Computed values

Task: estimate the r2SCAN, from the Fermi surface result for the indium titanium nitride InTi4N3 in P63/mmc.
Answer: mean plasma frequency 1.73 eV

Task: estimate the r2SCAN, from the Fermi surface result for Dy2Sc3S6 in C2/m.
Answer: mean plasma frequency 4.25 eV

Q: What does PBE, from the Fermi surface give for Th3In5 in Cmcm?
A: The mean plasma frequency is 2.44 eV.

Q: What does r2SCAN, from the Fermi surface give for ordered Ba0.5Ca0.5CuP in P-3m1?
A: The mean plasma frequency is 1.46 eV.